Simulation summary

Within DFT (LDA), Sn$_{2}$PtS$_{6}$ (P$\bar{3}$m1) is found to have a cell volume V of 178.6 Å³ and a number of formula units Z of 1.
HfZrNb$_{2}$O$_{8}$ (Pm) was studied in DFT-PBEsol, where its cell volume equals 131.0 Å³ and its number of formula units Z equals 1.
Na$_{2}$WO$_{2}$F$_{4}$ (C2/m) was studied in DFT-r2SCAN, where its conventional cell volume (Z = 2) equals 269.8 Å³.
Within GFN1-xTB (tight binding), wurtzite GaP (P63mc) is found to have a unit-cell volume of 90.14 Å³ and a number of atoms in the cell of 4.
Within DFT-PBEsol, Hf2TiVN4 (P4mm) is found to have a conventional cell volume of 82.43 Å³, a number of atoms in the cell of 8 and a volume per atom of 10.30 Å³.
BaY$_{2}$Te$_{4}$ (Pnma) was studied in r²SCAN+rVV10, where its unit cell volume (Z = 4) equals 992.9 Å³.
Cu$_{2}$Sn$_{2}$O$_{5}$ (P1) was studied in r²SCAN+rVV10, where its conventional cell volume equals 884.9 Å³, its number of formula units Z equals 8 and its volume per atom equals 12.29 Å³.
Ta2ScLaO8 (Cm) was studied in DFT-PBE, where its unit cell volume (24 atoms) equals 333.6 Å³.
WCuAl4 (I4/mmm) was studied in WC, where its unit cell volume equals 212.5 Å³, its number of formula units Z equals 2 and its volume per atom equals 17.71 Å³.
Within DFT-r2SCAN, Cs$_{2}$CeTe$_{3}$O$_{12}$ (R$\bar{3}$m) is found to have a unit cell volume (hexagonal axes) of 886.1 Å³, a number of atoms in the cell of 54 and a volume per atom of 16.41 Å³.
Within r²SCAN+rVV10, AgPaI$_{6}$ (C2/m) is found to have a unit cell volume of 636.8 Å³, a number of formula units Z of 2 and a volume per atom of 39.80 Å³.
Within LAK, zinc blende mercury(II) telluride is found to have a volume of the conventional unit cell (8 atoms) of 303.7 Å³ and a volume per atom of 37.97 Å³.